Simulation summary

AgRbK2OI2 (space group I4mm, no. 107) was studied in r²SCAN+D3(BJ), where its lowest q = 0 optical phonon frequency ν_opt (minus sign if imaginary) equals 20.23 cm^-1, its orientationally averaged electronic relative permittivity εr,∞ equals 3.216, its long-wavelength refractive index n∞ averaged over polarisation directions equals 1.793 and its optical anisotropy Δn (ne − no) equals 0.095.
Within hybrid DFT (HSE06), alpha-NbPd3 ((110) biaxial strain, ε = -0.5%) is found to have a lowest q = 0 optical phonon frequency ν_opt (minus sign if imaginary) of 142.8 cm^-1.
Within PET-OMat-S+D3(BJ) (machine-learned potential), Rb4Na2AsP (space group P-6m2, no. 187) is found to have a lowest q = 0 optical phonon frequency ν_opt (minus sign if imaginary) of 48.91 cm^-1.
RuRh2Pt (space group I-4m2) (+1.5% uniaxial strain along [001], other dimensions held) was studied in hybrid DFT (HSE06), where its lowest q = 0 optical phonon frequency ν_opt (minus sign if imaginary) equals 136.9 cm^-1.
MgZn3Se2Te2 (space group Amm2, no. 38) was studied in DFT (r2SCAN), where its lowest q = 0 optical phonon frequency ν_opt (minus sign if imaginary) equals 45.53 cm^-1, its orientationally averaged electronic relative permittivity εr,∞ equals 6.508 and its long-wavelength refractive index n∞ averaged over polarisation directions equals 2.551.
magnesium germanium phosphide (space group I-42d, no. 122) (uniaxial [001] strain of +2.4%, laterally clamped) was studied in r²SCAN+D3(BJ), where its lowest q = 0 optical phonon frequency ν_opt (minus sign if imaginary) equals 115.2 cm^-1, its orientationally averaged electronic relative permittivity εr,∞ equals 8.428 and its long-wavelength refractive index n∞ averaged over polarisation directions equals 2.903.
Hf2TiNbN (space group P4/mmm, no. 123) was studied in SevenNet-0 (machine-learned potential), where its lowest q = 0 optical phonon frequency ν_opt (minus sign if imaginary) equals 33.95 cm^-1.
MgHf2C (space group R3m, no. 160) was studied in DFT-PBEsol, where its lowest q = 0 optical phonon frequency ν_opt (minus sign if imaginary) equals 113.7 cm^-1, its phonon-limited basal-plane resistivity at 300 K equals 21.31 μΩ-cm, its 300 K lattice-scattering resistivity along c equals 58.73 μΩ-cm, its dimensionless electron–phonon coupling λel-ph equals 0.299 and its electronic mean free path ℓ at 300 K equals 6.272 nm.
Within DFT (r2SCAN), Ba2BeN2 (space group I4/mmm, no. 139) is found to have a lowest q = 0 optical phonon frequency ν_opt (minus sign if imaginary) of 72.40 cm^-1, an orientation-averaged phonon thermal conductivity at 300 K of 2.885 W m-1 K-1, a lattice thermal conductivity perpendicular to the c axis at 300 K of 2.640 W m-1 K-1, a κph ∥ c at 300 K of 3.373 W m-1 K-1 and a Tr(κL)/3 at 300 K with zero isotopic mass variance of 2.889 W m-1 K-1.
CdI2-type hafnium diselenide was studied in rVV10, where its lowest q = 0 optical phonon frequency ν_opt (minus sign if imaginary) equals 83.18 cm^-1.
PbFe2I6 (space group C2/m, no. 12) was studied in r²SCAN+rVV10, where its lowest q = 0 optical phonon frequency ν_opt (minus sign if imaginary) equals 27.99 cm^-1.
ZnIn3SbTe4 (space group P1, no. 1) was studied in hybrid DFT (HSE06), where its lowest q = 0 optical phonon frequency ν_opt (minus sign if imaginary) equals 51.34 cm^-1.